Simulation summary

Ga2O7Si2 [C2/c, #15] / r2SCAN meta-GGA / bulk modulus 129 GPa
AlIr2Pt3 [Cmmm, #65] / DFT (PBEsol) / bulk modulus 282 GPa
C2LaRu [Cmcm, #63] / r2SCAN meta-GGA / bulk modulus 159 GPa
CeGeTi [I4/mmm, #139] / r2SCAN meta-GGA / bulk modulus 73 GPa